At the r2SCAN+rVV10 level, H2Si2O in Pmmn shows a total magnetic moment per formula unit of 0.00 μB.
At the DFT-HSE06 level, FeRh3 in P63/mmc (remark: not the ground state) shows a total magnetic moment per formula unit of 4.75 μB.
At the r2SCAN+U level, YNiF5 in C2/c shows a total magnetic moment per formula unit of 0.00 μB.
At the DFT-r2SCAN level, Ni5Al in C2/m shows a total magnetic moment per formula unit of 2.17 μB.
At the DFT-r2SCAN level, Pt5GaP in P4/mmm shows a total magnetic moment per formula unit of 0.00 μB.
At the r2SCAN+rVV10 level, Be3GaAsTe3 in P3m1 shows a total magnetic moment per formula unit of 0.00 μB.
At the DFT-r2SCAN level, Ca3Al2Ge3O12 in I41/acd shows a total magnetic moment per formula unit of 0.00 μB.
According to DFT-r2SCAN, CdInPS in P3m1 has a total magnetic moment per formula unit of 0.00 μB.